CaBeF4 (space group I41/amd)
functional: r2SCAN, of the electrons alone
optical birefringence: 0.021
refractive index: 1.423
observed: refractive index = 1.388 (at 589 nm, least principal value)

CsH3 (space group P4/mmm)
functional: HSE06, of the electrons alone, at long wavelengths
optical birefringence: 0.250
refractive index: 1.802

NaAg3Sc4S8 (space group P-3m1)
functional: r2SCAN, of the electrons alone, at long wavelengths
optical birefringence: 0.035
refractive index: 2.845

SnSO4 (space group Pnma)
functional: HSE06, of the electrons alone, at long wavelengths
optical birefringence: 0.077
refractive index: 1.759

Sb2Se2ICl (space group Pmn21)
functional: r2SCAN, of the electrons alone, at long wavelengths
optical birefringence: 0.725
refractive index: 2.907

CsBi2CuS4 (space group Cmc21)
functional: r2SCAN, of the electrons alone, at long wavelengths
optical birefringence: 0.334
refractive index: 3.279

NaAgSn2Te3 (space group R3m)
functional: r2SCAN, of the electrons alone, at long wavelengths
optical birefringence: 0.891
refractive index: 4.420

Pb2ZrS4 (space group I4/mmm)
functional: r2SCAN, of the electrons alone, at long wavelengths
optical birefringence: 0.235
refractive index: 3.266

NbO2(ClO2) (space group Cc)
functional: r2SCAN, of the electrons alone, at long wavelengths
optical birefringence: 0.301
refractive index: 2.069

RbNbO3 (space group Pm-3m)
functional: HSE06, of the electrons alone, at long wavelengths
optical birefringence: 0.000
refractive index: 2.330

AgI (space group F-43m)
functional: r2SCAN, of the electrons alone, at long wavelengths
optical birefringence: 0.000
refractive index: 2.171
observed: refractive index = 2.2 (miersite, at 589 nm); AgI (iodyrite, P63mc): size of the birefringence = 0.01 (single crystal, at 589 nm)

CsNaPdP2 (space group Cmcm)
functional: r2SCAN, of the electrons alone, at long wavelengths
optical birefringence: 1.105
refractive index: 2.941

BeAl2Te4 (space group I-4)
functional: r2SCAN, of the electrons alone, at long wavelengths
optical birefringence: 0.002
refractive index: 2.687

TiNF (space group P4/nmm)
functional: r2SCAN, of the electrons alone, at long wavelengths
optical birefringence: 1.156
refractive index: 2.818

Tl2HfSe3 (space group C2/m)
functional: r2SCAN, of the electrons alone, at long wavelengths
optical birefringence: 0.124
refractive index: 3.150

AgScS2 (space group C2221)
functional: r2SCAN, of the electrons alone, at long wavelengths
optical birefringence: 0.162
refractive index: 2.838